Computed values

Br6IrKNi in #149 | r2SCAN+U+rVV10 | formation energy relative to the convex hull: 39 meV/atom | calculated density: 4.83 g cm⁻³ | ΔHf (incl. SOC): -0.792 eV/atom
GdPd2Si in Pnma | r²SCAN | average Bader charge of Gd: 1.62 e | average Bader charge of Pd: -0.83 e | average Bader charge of Si: 0.04 e
Mo15N16 in #8 | r²SCAN | Mo–N nearest-neighbor distance: 2.07 Å
Ca7NbSi2N9 in P21/m | r²SCAN | average electron effective mass: 0.75 m0